DFT results

When Sr2Zn2O2SeS (P3m1, No. 156) is calculated with r²SCAN + spin-orbit coupling, the spin-splitting energy ΔE (VB) is 0.00 meV and the CB spin splitting is 0.00 meV.
We ran r²SCAN + spin-orbit coupling on CsPbPS4 (Pnma, No. 62) and found that its spin-splitting energy ΔE (VB) is 0.00 meV, its valence-band spin-splitting coefficient α is 0.00 eV Å, its CB spin splitting is 0.00 meV and its k-linear conduction-band spin-splitting coefficient is 0.00 eV Å.
When Cu2TiS3 (C2/m, No. 12) is calculated with r²SCAN + spin-orbit coupling, the spin-splitting energy ΔE (VB) is 0.00 meV, the valence-band spin-splitting coefficient α is 0.00 eV Å, the CB spin splitting is 0.00 meV and the k-linear conduction-band spin-splitting coefficient is 0.00 eV Å.
We ran r²SCAN + spin-orbit coupling on GaSbO4 (I41md) and found that its spin-splitting energy ΔE (VB) is 0.00 meV and its CB spin splitting is 0.00 meV.
When alpha-quartz-type GaAsO4 (P3121) is calculated with r²SCAN + spin-orbit coupling, the spin-splitting energy ΔE (VB) is 1 meV and the CB spin splitting is 0.00 meV.
When Ba3Ir2H12 (P-3m1, No. 164) is calculated with r²SCAN + spin-orbit coupling, the spin-splitting energy ΔE (VB) is 0.00 meV, the valence-band spin-splitting coefficient α is 0.00 eV Å, the CB spin splitting is 0.00 meV and the k-linear conduction-band spin-splitting coefficient is 0.00 eV Å.
We ran r²SCAN + spin-orbit coupling on Cs4SrPb3F12 (Im-3m, No. 229) and found that its spin-splitting energy ΔE (VB) is 0.00 meV, its valence-band spin-splitting coefficient α is 0.00 eV Å, its CB spin splitting is 0.00 meV and its k-linear conduction-band spin-splitting coefficient is 0.00 eV Å.
When Li6GeBr8 (Fm-3m, No. 225) is calculated with r²SCAN + spin-orbit coupling, the spin-splitting energy ΔE (VB) is 0.00 meV, the valence-band spin-splitting coefficient α is 0.00 eV Å, the CB spin splitting is 0.00 meV and the k-linear conduction-band spin-splitting coefficient is 0.00 eV Å.
When Ca6Mg5Al2Si11O36 (P1, No. 1) is calculated with r²SCAN + spin-orbit coupling, the spin-splitting energy ΔE (VB) is 2 meV and the CB spin splitting is 0.00 meV.
We ran r²SCAN + spin-orbit coupling on SiAs2 (C2/m, No. 12) and found that its spin-splitting energy ΔE (VB) is 0.00 meV, its valence-band spin-splitting coefficient α is 0.00 eV Å, its CB spin splitting is 0.00 meV and its k-linear conduction-band spin-splitting coefficient is 0.00 eV Å.
We ran r²SCAN + spin-orbit coupling on beta-LiGaO2 and found that its spin-splitting energy ΔE (VB) is 0.00 meV and its CB spin splitting is 0.00 meV.
We ran r²SCAN + spin-orbit coupling on LiSr2LaTe4 (P2/m, No. 10) and found that its spin-splitting energy ΔE (VB) is 0.00 meV, its valence-band spin-splitting coefficient α is 0.00 eV Å, its CB spin splitting is 0.00 meV and its k-linear conduction-band spin-splitting coefficient is 0.00 eV Å.
When C11H7NO2 (P-1) is calculated with r²SCAN + spin-orbit coupling, the spin-splitting energy ΔE (VB) is 0.00 meV, the valence-band spin-splitting coefficient α is 0.00 eV Å, the CB spin splitting is 0.00 meV and the k-linear conduction-band spin-splitting coefficient is 0.00 eV Å.
When orthoenstatite MgSiO3 is calculated with r²SCAN + spin-orbit coupling, the spin-splitting energy ΔE (VB) is 0.00 meV, the valence-band spin-splitting coefficient α is 0.00 eV Å, the CB spin splitting is 0.00 meV and the k-linear conduction-band spin-splitting coefficient is 0.00 eV Å.
When Rb3TeSe (P-6, No. 174) is calculated with r²SCAN + spin-orbit coupling, the spin-splitting energy ΔE (VB) is 2 meV and the CB spin splitting is 0.00 meV.
When RbNaMgO2 (C2/c, No. 15) is calculated with r²SCAN + spin-orbit coupling, the spin-splitting energy ΔE (VB) is 0.00 meV, the valence-band spin-splitting coefficient α is 0.00 eV Å, the CB spin splitting is 0.00 meV and the k-linear conduction-band spin-splitting coefficient is 0.00 eV Å.